orthorhombic Nb-W-Mo compound Nb$_{2}$WMo$_{4}$ (Fmm2, No. 42), at 6 GPa / r2SCAN / longest W bond length in the first coordination shell: 3.211 angstrom / relative volume change: -2.272 %